| Compound | Space group | System | Method | Work function [eV] |
|---|---|---|---|---|
| L10 CoPt(001) surface | P4/mmm | Pt-terminated, with Co beneath | DFT-r2SCAN | 5.16 |
| cubic O6 Re1 Sr2 Yb1(111) surface | Fm-3m | terminated by half a layer of Yb, with SrO3 beneath | DFT-r2SCAN | 2.33 |
| cubic Ga1 Mn1 Rh2(111) surface | Fm-3m | terminated by half a layer of Rh, with Ga beneath | DFT-r2SCAN | 4.61 |
| hexagonal Mn3Ge(20-21) surface | - | - | DFT-r2SCAN | 4.21 |
| orthorhombic B2 Ni1 W1(001) surface | Pmma | spin-paired calculation | DFT-r2SCAN | 4.98 |
| AgAl3 | P4/nmm | (100) surface, 8.6 Å film | HISS | 3.96 |
| tetragonal Au2 Ga1 Mg1 Sr1(101) surface | I-4m2 | terminated by half a layer of Sr, with Ga beneath | DFT-r2SCAN | 3.03 |
| BaPd3Sn2 | P6mm | (11-21) surface, ending in Pd over Ba | DFT-r2SCAN | 3.28 |
| monoclinic Nb1 Ta10(001) surface | C2/m | film 21.3 angstroms in thickness | DFT-PBEsol | 3.86 |
| cubic Mg4 P6 Rh7(111) surface | Im-3m | Rh-terminated, with 3 P beneath | DFT-r2SCAN | 4.39 |
| tetragonal In6 Pt1 Sr1(102) surface | P4/mmm | In-terminated, with In and In beneath | DFT-r2SCAN | 4.03 |
| rhombohedral Cu2 Ga1 Sr1(0001) surface | R-3m | terminated by half a layer of Sr, with Cu beneath | DFT-r2SCAN | 2.47 |